Task: estimate the Boltzmann transport with scattering in proportion to the density of states (r2SCAN's bands fitted to HSE06's, with spin-orbit coupling) result for ordered Hg0.5Cd0.5Te [I-42d, #122] (temperature: 600, bands: hse06, doping: 19).
Answer: S (n_e = 10¹⁹ cm⁻³, T = 600 K, τ⁻¹ ∝ DOS) -21 μV/K and S (p = 10¹⁹ cm⁻³, T = 600 K, 1/τ ∝ DOS) 248 μV/K